Simulation summary

Compound	Symmetry	Method	Remark	Result
tetragonal La2MnCoGe2	P-4m2, #115	PBEsol	doubtful	unit cell volume 120.6 Å³; number of atoms in the cell 6; volume per atom 20.11 Å³
SrMgZn	P4/nmm	r2SCAN+rVV10+SOC	-	unit cell volume (6 atoms) 166.1 Å³
tetragonal SrMgZnIn2	I4mm, #107	r2SCAN	-	volume of the unit cell 257.2 Å³; number of atoms in the cell 10
rhombohedral KBr2Cl	R-3m, #166	HSE06	-	volume of the conventional unit cell (hexagonal axes) 562.0 Å³; number of formula units Z 3
tetragonal Ta3PdZn2	P4/mmm, #123	r2SCAN	-	unit cell volume 96.53 Å³; number of formula units Z 1; volume per atom 16.09 Å³
monoclinic Cr3Ni3Pd	C2/m, #12	r2SCAN	-	conventional cell volume (28 atoms) 345.0 Å³
chalcopyrite ZnGeP2	I-42d	revPBE	-	volume of the unit cell (Z = 4) 335.6 Å³; volume per atom 20.97 Å³
triclinic CsIn2MoF8	P-1, #2	r2SCAN+U	-	unit cell volume 240.7 Å³; number of formula units Z 1; volume per atom 20.06 Å³
rhombohedral LaInO3	R-3c, #167	PBEsol	-	volume of the unit cell (hexagonal axes, Z = 6) 417.7 Å³; volume per atom 13.92 Å³
monoclinic Ba2Ag5YSe5S	Cm, #8	r2SCAN	-	unit cell volume (Z = 2) 712.8 Å³
MgZn5O6	R3	PBEsol	-	unit cell volume (hexagonal axes, 36 atoms) 426.8 Å³
Nb2Ru3Sn	Cmmm	r2SCAN	-	volume of the conventional unit cell 191.9 Å³; number of formula units Z 2; volume per atom 15.99 Å³
BaCuSF	P4/nmm	BEEF-vdW	-	unit cell volume 158.7 Å³; number of atoms in the cell 8
rhombohedral SnC	R-3m, #166	r2SCAN+rVV10	-	unit-cell volume (hexagonal axes) 391.2 Å³; number of formula units Z 12; volume per atom 16.30 Å³
LaCuOI2	P21/m	r2SCAN	-	unit-cell volume (Z = 2) 279.5 Å³
monoclinic TlSO2F	P2_1/m, #11	r2SCAN	-	unit-cell volume 187.9 Å³; number of formula units Z 2
orthorhombic MgHg5S6	C222, #21	r2SCAN	-	cell volume 612.3 Å³; number of formula units Z 2
zincblende GaP	F-43m, #216	LDA	-	conventional cell volume 157.7 Å³; number of formula units Z 4
orthorhombic CoRuAgCu	Pmm2, #25	HSE12s	doubtful: it relaxed to a cell whose proportions differ from the given one's by over 8%	unit cell volume (Z = 1) 58.83 Å³
cubic Tl2SCl6	Fm-3m, #225	PET-OMAD-S (machine-learned potential)	-	cell volume V 887.4 Å³; number of formula units Z 4
orthorhombic Pt10Zn7Ga3	Pmm2, #25	r2SCAN	-	cell volume V 286.4 Å³; number of formula units Z 1; volume per atom 14.32 Å³
HgGa4Sb4Te	R3m	r2SCAN+rVV10	-	volume of the conventional unit cell (hexagonal axes, 30 atoms) 886.5 Å³; volume per atom 29.55 Å³
trigonal Cu5Pb2O6	P-31m, #162	SevenNet-0 (machine-learned potential)	-	volume of the conventional unit cell (Z = 1) 181.1 Å³
tetragonal RbHgI	P4/nmm, #129	r2SCAN+rVV10	-	volume of the conventional unit cell 243.8 Å³; number of formula units Z 2
CdI2-type SiS2	P-3m1, #164	optB86b-vdW	-	cell volume (3 atoms) 54.81 Å³; volume per atom 18.27 Å³
cubic UFe2In	Fm-3m, #225	MS0	doubtful	volume of the unit cell (16 atoms) 261.1 Å³
tetragonal CsMg4Bi3	P4/mmm, #123	LDA	-	unit cell volume (8 atoms) 254.0 Å³
hexagonal GaSe	P6_3/mmc, #194	PBEsol	-	cell volume 97.11 Å³; number of formula units Z 2
triclinic In5GaAs3PSb2	P1, #1	PBEsol	-	cell volume V 344.4 Å³; number of atoms in the cell 12
trigonal Co3Ni4Cu	P3m1, #156	MACE-MPA-0 (machine-learned potential)	-	unit cell volume (Z = 1) 88.46 Å³
monoclinic AlGaAs2	Cm, #8	GFN1-xTB (tight binding)	-	unit cell volume 547.6 Å³; number of atoms in the cell 24
orthorhombic Sr2MgAs2	Cmc2_1, #36	r2SCAN	-	unit cell volume 577.3 Å³; number of formula units Z 4